Simulation summary

ZrSnBr6 (C2/m); r2SCAN+rVV10; mdh* 1.8 m0; valence-band effective DOS at 300 K 6e+19 cm^-3; energy spacing of the two uppermost valence bands 0.98 eV
CsN2H5S2O6 (P212121); r2SCAN+rVV10; mdh* 7.6 m0; valence-band effective DOS at 300 K 5.2e+20 cm^-3; energy spacing of the two uppermost valence bands 0.00 eV
Y(OH)2I (P21/m); r2SCAN+rVV10; mdh* 1.2 m0; valence-band effective DOS at 300 K 3.5e+19 cm^-3; energy spacing of the two uppermost valence bands 0.25 eV
CeS3 (P21/m); r2SCAN+rVV10; mdh* 6.0 m0; valence-band effective DOS at 300 K 3.6e+20 cm^-3; energy spacing of the two uppermost valence bands 0.01 eV